DFT results

Li₅In₄ (P3̄m1) was studied in r2SCAN meta-GGA, where its formation energy equals -0.4 eV per atom. Hf₂VNi₂Pd₂As₄ (Pm) was studied in r2SCAN meta-GGA, where its formation energy equals -0.7 eV per atom. Within r2SCAN meta-GGA, U2PdGa3 (P63/mmc) is found to have a formation energy of -0.5 eV per atom. La3NpO4Cl4 (P4mm) was studied in r2SCAN meta-GGA, where its formation energy equals -3.4 eV per atom. Within r2SCAN meta-GGA, Ag₂CdF₆ (P1̄) is found to have a formation energy of -1.7 eV per atom. L21 GdCu₂In was studied in r2SCAN meta-GGA, where its formation energy equals -0.3 eV per atom. Ca3NiPt8 (R-3m) was studied in r2SCAN meta-GGA, where its formation energy equals -0.8 eV per atom. Within r2SCAN meta-GGA, Fe₄Pd₁₅Ag (P4/mmm) is found to have a formation energy of -0.1 eV per atom. Within r2SCAN meta-GGA, Zr₂Fe₅SiB₂ (Pm) is found to have a formation energy of -0.3 eV per atom. Within r2SCAN meta-GGA, Li2ZnS2 (P3m1) (no spin) is found to have a formation energy of -1.3 eV per atom. Within r2SCAN meta-GGA, Cu4AgZn5 (P4/mmm) is found to have a formation energy of -0.1 eV per atom. ScTiSb (I4/mmm) was studied in r2SCAN meta-GGA, where its formation energy equals -0.8 eV per atom. In experiments on BiF3 (phase not stated), the formation enthalpy is -887 kJ/mol (298 K). Within r2SCAN meta-GGA, bismuth trifluoride (P6₃/mmc) is found to have a formation energy of -2.6 eV per atom. Tb4FeNi3C3 (Ama2) was studied in r2SCAN meta-GGA, where its formation energy equals -0.3 eV per atom. CoPtO₄ (Fdd2) was studied in r2SCAN+U, where its formation energy equals -0.8 eV per atom. Ni₅ZnAl₄ (P4/mmm) was studied in r2SCAN meta-GGA, where its formation energy equals -0.6 eV per atom. Within r2SCAN meta-GGA, FePt2Cd (P4/mmm) is found to have a formation energy of -0.4 eV per atom. Ba₂ScGaTe₅ (Cmc2₁) was studied in r2SCAN+rVV10, where its formation energy equals -1.5 eV per atom. Within HSE06 hybrid DFT, Sr₇CaAs₄ (C2/m) is found to have a formation energy of -1.0 eV per atom. In the lab, As2S3 (P21/c) shows a formation enthalpy of -85.8 kJ/mol (α, orpiment, 298.15 K). orpiment (arsenic(III) sulfide) was studied in vdW-DF3-opt2, where its formation energy equals -0.2 eV per atom. Within DFT (PBEsol), V₃CP (Cmcm) is found to have a formation energy of -0.8 eV per atom. Within HSE06 hybrid DFT, Sc₂SiTe (R3m) is found to have a formation energy of -1.0 eV per atom. KNa5V2O2S6 (P21) was studied in HSE06 hybrid DFT, where its formation energy equals -1.5 eV per atom. Ba3Np2VO9 (Cc) was studied in r2SCAN+U, where its formation energy equals -3.2 eV per atom. La₄Ir₂Au₅ (P2/m) was studied in r2SCAN meta-GGA, where its formation energy equals -0.8 eV per atom. Within PET-OMat-S (machine-learned potential), Fe₃Co₂Pt₇Ni₂ (P4/mmm) is found to have a formation energy of -0.2 eV per atom. Ti₂Pd₈Ge (Immm) was studied in r2SCAN meta-GGA, where its formation energy equals -0.5 eV per atom. Ni₅RuGa₆ (Cmmm) was studied in r2SCAN meta-GGA, where its formation energy equals -0.3 eV per atom. thortveitite-type indium germanate was studied in MACE-MPA-0 (machine-learned potential), where its formation energy equals -1.8 eV per atom. Sr₂MgGa₂ (C2/m) was studied in r2SCAN meta-GGA, where its formation energy equals -0.4 eV per atom. Sr₃Ca₇Ga₄ (C2/m) was studied in r2SCAN meta-GGA, where its formation energy equals -0.3 eV per atom. Within DFT (PBEsol), LiScAlBiO₆ (R3) is found to have a formation energy of -2.2 eV per atom.